Formula	Space group	Theory	Result
Th₂Al₂C₃	C2/m	PBEsol, from the Fermi surface	mean plasma frequency 2.17 eV
AuSn₂	Fm3̄m	rSCAN	N(E) within ~0.2 eV of EF 0.504 states/eV per atom; mean magnitude of the group velocity on the Fermi surface 10.20 10⁵ m/s